DFT results

SrMn₂F₆ [Pbcn, orthorhombic] by r2SCAN+U => shear modulus μ 29 GPa, modulus of elasticity 76 GPa
Gd₃TaO₇ [Pnma, orthorhombic] by HSE06 hybrid DFT => calculated Eg 5.08 eV